First-principles data

Br$_{2}$CuFH (Pnma, No. 62) by PBEsol → unit cell volume 385.6 Å³, number of formula units Z 4